First-principles data

* Ag2Cu7O8 (Cmm2, #35): r²SCAN unit cell volume 387.9 Å³, number of atoms in the cell 34
* NbRuAs (F-43m, #216): optB88-vdW conventional cell volume 215.1 Å³, number of atoms in the cell 12
* Ca2HgH6 (I4/mmm): PBEsol unit cell volume 197.3 Å³, number of atoms in the cell 18
* SrLiTeF (P4/nmm): HSE06 unit-cell volume 177.1 Å³, number of atoms in the cell 8, volume per atom 22.14 Å³
* Ga2AlNP2 (P3m1, #156): PBEsol cell volume (6 atoms) 102.4 Å³, volume per atom 17.06 Å³
* V2OCl2 (I4/mmm, #139): r²SCAN cell volume 184.7 Å³, number of atoms in the cell 10
* Ti8Al4CN3 (P-3m1): r²SCAN unit-cell volume 212.2 Å³, number of atoms in the cell 16
* Li2InPTe (P4/mmm, #123): PET-OMat-S (machine-learned potential) unit cell volume 109.8 Å³, number of atoms in the cell 5